r2SCAN run on HfIrGe (space group Pnma) finished: Hf 5d projected DOS at the Fermi level (states/eV per Hf atom) = 0.81, Ir 5d projected DOS at the Fermi level (states/eV per Ir atom) = 0.61, Ge 4s projected DOS at the Fermi level (states/eV per Ge atom) = 0.014, Ge 4p projected DOS at the Fermi level (states/eV per Ge atom) = 0.22
r2SCAN run on LiNbO3-type SnMgO3, temperature: 600 K finished: median MFP of heat-carrying phonons = 35 nm, median velocity of the phonons responsible for heat conduction = 3.9 km s⁻¹, τ_median of heat-conducting phonons = 8.7 ps
PBEsol run on TiZrBa2O6 (space group P4mm), periodic 2/2 multilayer finished: crystal density = 6.212 g/cm³, average nearest-neighbor distance ⟨dNN⟩ = 2.178 angstrom, cell length a = 4.095 angstrom, c-axis length = 16.25 angstrom, average distance between Ti and its 6 nearest neighbours = 2.012 angstrom, average distance between Zr and its 6 nearest neighbours = 2.072 angstrom
HSE06 run on AlNi2Nb(1 1 0) slab (space group P4/mmm), 13.7 Å slab finished: calculated energy band gap = 0.00 eV [lab value: bulk AlNi2Nb (Heusler, Fm-3m): band gap = 0 eV (a metal, no gap)]
r2SCAN run on BeCuLaSi2S7 (space group P31) finished: lattice mismatch strain with GaAs(111) for the best simple match that retains symmetry = 2.0 %
r2SCAN run on Cu2PdMg4 (space group R-3m) finished: minimum Mg–Cu interatomic distance = 2.64 angstrom, minimum Mg–Pd interatomic distance = 2.74 angstrom
r2SCAN+rVV10 and r2SCAN run on orthorhombic antiperovskite Ba3GeO finished: band center of the strongest IR absorption = 187 cm-1, intensity of the strongest IR band = 532 km/mol, total IR intensity = 2823 km/mol, largest ωLO among the polar modes = 306 cm-1
r2SCAN run on Cu6PtRh (space group P4/mmm) finished: Im ε_inter at ħω = 3 eV = 12, Im ε_inter at ħω = 5 eV = 4.9